{"compound": "Pt2AuIn", "space_group": "Pmmm", "method": "r²SCAN", "V/N [Å³ per atom]": 16.9}
{"compound": "tetragonal PbTiO3(100) with a cubic RuAl(110) overlayer", "method": "r2SCAN+rVV10", "shortest interatomic distance across the interface [angstrom]": 1.93, "interface dipole barrier [eV]": 0.71}